Computed values

GaRe2Se5 (P-1) | r2SCAN+rVV10 | E_form -0.50 eV per atom
Tl3Er2YSe6 (C2/m) | r2SCAN+rVV10 | E_form -1.60 eV per atom
CaLaIn2 (P4/mmm) | r2SCAN | E_form -0.60 eV per atom
RbTiO(AsO4) (Pna21) | r2SCAN+D4 | E_form -2.38 eV per atom
BaMg2BiSb (P3m1) | r2SCAN+rVV10 | E_form -0.87 eV per atom
InGa5As6 (P3m1) | PET-OMat-S+D3(BJ) (machine-learned potential) | E_form -0.25 eV per atom
LiLa2NbO6 (R3) | optB86b-vdW (remark: doubtful: it includes the strain energy of another functional's geometry) | E_form -3.23 eV per atom
CeBiO2Te (P2_1/m) | r2SCAN (remark: doubtful: it includes the strain energy of another functional's geometry) | E_form -1.97 eV per atom
W8Fe (I4/mmm) | r2SCAN | E_form 0.09 eV per atom
SrCa2Sc6O12 (P-3) | r2SCAN | E_form -3.65 eV per atom
Zr4ZnSn (I422) | PET-OMat-S (machine-learned potential) | E_form -0.30 eV per atom
Y4Se3S (Pm-3m) | r2SCAN | E_form -2.05 eV per atom
Nb8TlC4 (C2/m) | r2SCAN | E_form -0.48 eV per atom
Sn3NO4F3 (R3) | HSE06 (remark: doubtful: it includes the strain energy of another functional's geometry) | E_form -1.28 eV per atom
NiWP2 (P6_3/mmc) | HSE06 | E_form -0.54 eV per atom
Na3GaP2O8 (C2/m) | PBEsol | E_form -2.24 eV per atom
Mg8WO4(SO4)7 (Cmm2) | r2SCAN0 | E_form -2.21 eV per atom
AuAl8 (I4/mmm) | HSE06 (remark: doubtful: it includes the strain energy of another functional's geometry) | E_form -0.07 eV per atom
Li2MgNiF6 (R3) | r2SCAN+U | E_form -3.11 eV per atom
Sr3Pd2As3 (Cmcm) | r2SCAN+rVV10 | E_form -1.11 eV per atom
Ruddlesden-Popper K3Zn2F7 | PBEsol | E_form -2.59 eV per atom
CsSr2O6I (R-3) | r2SCAN+D4 | E_form -1.92 eV per atom
NiCu2Al4 (Cmmm) | PBEsol | E_form -0.34 eV per atom